First-principles data

With DFT-r2SCAN, we obtain for KCaCuF6 in Imma a cell volume (36 atoms) of 522.4 Å³.